InK15Rb16O8Cl16 [Cm]
functional: r2SCAN+rVV10
cell volume: 3345 Å³
number of atoms in the cell: 112

defect stannite zinc indium selenide
functional: r²SCAN
volume of the unit cell (14 atoms): 386.0 Å³

MoCdF6 [R-3]
functional: GGA-PBEsol
unit cell volume (hexagonal axes): 368.3 Å³
number of formula units Z: 3
volume per atom: 15.35 Å³

Heusler SnMnCu2
functional: r2SCAN+rVV10
volume of the unit cell: 235.0 Å³
number of formula units Z: 4
volume per atom: 14.69 Å³

Ga4Ge3 [C2/c]
functional: r²SCAN
volume of the conventional unit cell: 2389 Å³
number of atoms in the cell: 112

NbHf3N4 [C2/c]
functional: GGA-PBEsol
unit cell volume (Z = 4): 356.2 Å³

orthopyroxene-type manganese metagermanate
functional: r2SCAN+U
volume of the conventional unit cell (Z = 16): 982.4 Å³

FeCo2Pt [P2/m]
functional: GGA-PBEsol
unit-cell volume (Z = 1): 48.43 Å³

CdO [P42/mmc]
functional: r²SCAN
unit cell volume (4 atoms): 64.74 Å³

UOs3B2 [P6/mmm]
functional: GGA-PBE
cell volume: 79.62 Å³
number of atoms in the cell: 6

Pb2As2O7 [Imma]
functional: r²SCAN
unit cell volume (Z = 4): 538.1 Å³

tetragonal strontium stannate [I4/mcm]
functional: r²SCAN
unit cell volume: 265.0 Å³
number of formula units Z: 4

PtTi2H2 [I4/mmm]
functional: r²SCAN
volume of the unit cell: 103.6 Å³
number of formula units Z: 2
volume per atom: 10.36 Å³

ScSbO3 [R3m]
functional: PBE0
volume of the unit cell (hexagonal axes, Z = 3): 222.8 Å³

ZrHf3C4 [Pmmm]
functional: r²SCAN
volume of the conventional unit cell: 100.8 Å³
number of formula units Z: 1

NaBiSn2O6 [P4mm]
functional: r²SCAN
cell volume: 135.0 Å³
number of atoms in the cell: 10

Sc4CSe3 [Cmmm]
functional: SG4
unit cell volume (16 atoms): 285.4 Å³
volume per atom: 17.84 Å³

BaSr5O6 [P4/mmm]
functional: r²SCAN
unit cell volume: 215.2 Å³
number of atoms in the cell: 12
volume per atom: 17.93 Å³

ZrIrSn [P-62c]
functional: optB86b-vdW
unit cell volume (18 atoms): 343.8 Å³

Hg2As3Cl [C2/c]
functional: r²SCAN
unit cell volume (Z = 4): 608.9 Å³

KSbSe2 [P-1]
functional: r2SCAN+rVV10
cell volume V (16 atoms): 483.7 Å³

Ga2AgPd2 [P-3m1]
functional: r2SCAN-L
cell volume: 86.95 Å³
number of atoms in the cell: 5
volume per atom: 17.39 Å³

La2In3Sn3 [Pmmm]
functional: r²SCAN
volume of the unit cell (Z = 1): 219.0 Å³

Sb2ScAlO6 [R3m]
functional: GGA-PBEsol
unit cell volume (hexagonal axes, 30 atoms): 384.5 Å³

CuBa3Si2 [Pnma]
functional: r²SCAN
volume of the unit cell (24 atoms): 783.8 Å³

Mg2La8SrBa [I4/mmm]
functional: SevenNet-l3i5 (machine-learned potential)
volume of the conventional unit cell: 897.2 Å³
number of atoms in the cell: 24
volume per atom: 37.38 Å³

MgNi3As2 [C2/m]
functional: r²SCAN
unit cell volume: 501.5 Å³
number of atoms in the cell: 36

PdNi3Au3In3 [P3m1]
functional: GGA-PBEsol
cell volume: 169.0 Å³
number of atoms in the cell: 10

BeBa2As2 [Cmc21]
functional: HSE
cell volume (20 atoms): 613.6 Å³

B4O5S [C2]
functional: GGA-PBE
cell volume: 1225 Å³
number of atoms in the cell: 40
volume per atom: 30.62 Å³

MnPrB4 [Pbam]
functional: r²SCAN
unit cell volume: 256.8 Å³
number of formula units Z: 4

Pd6NbTa [P-6m2]
functional: vdW-DF3-opt2
volume of the unit cell: 122.2 Å³
number of formula units Z: 1